DFT results

rhombohedral ScAlO$_{3}$ (space group R3m, rhombohedral)
functional: r2SCAN
volume of the conventional unit cell (hexagonal axes, Z = 3): 155.5 Å³

trigonal Mg$_{3}$Mn$_{2}$HgS$_{6}$ (space group P3m1, trigonal)
functional: HSE06
remark: not the ground state
volume of the unit cell: 278.9 Å³
number of formula units Z: 1

rhombohedral HfGe$_{4}$SiN$_{8}$ (space group R3m, rhombohedral)
functional: r2SCAN
cell volume (hexagonal axes): 430.7 Å³
number of atoms in the cell: 42

tetragonal EuNb$_{4}$O$_{6}$ (space group P4/mmm, tetragonal)
functional: r2SCAN
unit cell volume (11 atoms): 140.4 Å³

cubic InAlO$_{3}$ (space group Pm$\bar{3}$m, cubic)
functional: LDA
unit cell volume (Z = 1): 48.48 Å³

CrP2 (space group P-6m2)
functional: BEEF-vdW
unit cell volume: 43.56 Å³
number of atoms in the cell: 3

TaNbC (space group P3m1)
functional: PBE
cell volume V (Z = 1): 42.20 Å³

hexagonal SrInON (space group P6$_{3}$mc, hexagonal)
functional: r2SCAN
volume of the conventional unit cell: 134.5 Å³
number of formula units Z: 2
volume per atom: 16.81 Å³

HfTi3Si8 (space group C222)
functional: LDA
unit cell volume (24 atoms): 337.6 Å³

rhombohedral In$_{4}$SeS (space group R$\bar{3}$m, rhombohedral)
functional: MACE-MPA-0 (machine-learned potential)
unit cell volume (hexagonal axes): 1010 Å³
number of formula units Z: 6

trigonal Ge$_{5}$Si$_{3}$ (space group P3m1, trigonal)
functional: PBEsol
unit cell volume: 348.4 Å³
number of formula units Z: 2

cubic K$_{2}$Pt (space group Fm$\bar{3}$m, cubic)
functional: r2SCAN+rVV10
cell volume (12 atoms): 417.6 Å³